[r2SCAN+rVV10] La5Ge3C in P63/mcm, hexagonal: magnetic moment per formula unit = 0.00 μB
[r2SCAN+rVV10] PtK2 in P63/mmc, hexagonal: total spin moment = 0.00 μB/formula unit
[DFT (PBEsol)] AgNi3In in P-1: magnetic moment = 0.38 μB/formula unit
[r2SCAN+rVV10] Pd3Cs2S4 in Fmmm, orthorhombic: total spin moment = 0.00 μB/formula unit
[revPBE] Ni7Cu in Fm-3m, cubic: total magnetic moment = 3.89 μB per formula unit
[DFT (PBEsol)] MnNaKF4 in Amm2, orthorhombic: total spin moment per formula unit = 0.00 μB
[r2SCAN meta-GGA] LaNiSi in I41md: magnetic moment = 0.00 μB per formula unit
[HSEsol] AuNb3 in Pm-3n, cubic: magnetic moment = 1.29 μB/formula unit
[r2SCAN+rVV10] Ti2AlTlO6 in Cm, monoclinic: magnetic moment = 0.00 μB per formula unit
[r2SCAN meta-GGA] CuAgF3 in P63/mmc, hexagonal: magnetic moment = 0.00 μB per formula unit
[r2SCAN meta-GGA] In5Pt2Ba in Immm, orthorhombic: net moment per formula unit = 0.00 μB
[r2SCAN meta-GGA] Sr2BaO3 in Immm, orthorhombic: total magnetization = 0.00 μB per formula unit
[r2SCAN meta-GGA] CuMgSc4 in P4/mmm, tetragonal: total spin moment per formula unit = 2.49 μB
[r2SCANh] ThBeO3 in Pm-3m, cubic: net magnetic moment = 0.00 μB per formula unit
[r2SCAN meta-GGA] Nb4Ag3KO12 in Pm, monoclinic: total magnetic moment per formula unit = 0.00 μB
[r2SCAN meta-GGA] Co3Zn2B2 in Cmmm (remark: another spin order may be lower): total magnetic moment = 3.22 μB per formula unit